Simulation summary

In the lab, CdTe (zincblende, F-43m) at ambient pressure shows an electron mass of 0.1 m_e. GGA-PBEsol predicts that CdTe (cadmium telluride) (P = 1 GPa) has an effective mass of electrons of 0.06 m₀.
r²SCAN predicts that the Ca-Au-Ga compound Ca5AuGa2 (I4/mcm) has a mass per unit volume of 3.91 g cm⁻³, an energy relative to competing phases of 32 meV per atom, an E_coh of 2.94 eV per atom and a N(E_F) of 0.68 per eV per atom.
r2SCAN+U predicts that TlMo2F7 (Fm-3m) has a volume per atom of 14.2 Å3/atom.
r²SCAN gives AlB2N2P (P3m1) an a-axis length of 2.987 Å, a lattice parameter c of 7.422 Å, a mass per unit volume of 3.115 g cm⁻³, an average nearest-neighbor distance ⟨d_NN⟩ of 1.654 Å, a shortest Al–X distance (X in the first shell) of 1.851 Å and a longest center-to-vertex distance in the Al coordination polyhedron of 1.851 Å.
r²SCAN predicts that RbHg3 (P63/mmc) has a resistivity ρ at 300 K of 60.9 μΩ·cm.
GFN1-xTB (tight binding) gives wurtzite GaP a lowest ω_opt(Γ) (< 0 if imaginary) of 71.84 cm⁻¹.
r2SCAN+rVV10, harmonic gives Ra2CaBr6 (radium calcium bromide) (P-62m) a lowest zone-center optical phonon frequency from r2SCAN (imaginary modes shown as negative) of 53 cm⁻¹, a max. phonon frequency at q = 0 (r2SCAN, without NAC) of 150 cm⁻¹, a lowest r2SCAN vibrational frequency among modes that double the unit cell (negative for an imaginary mode) of -9 cm⁻¹ and a highest phonon frequency calculated with r2SCAN of 189 cm⁻¹.
PET-OMAD-S (machine-learned potential) predicts that Cd2ZnS3 (cadmium zinc sulfide) (Imm2) (remark: without LO-TO splitting) has an ω_max(Γ) of 313 cm⁻¹.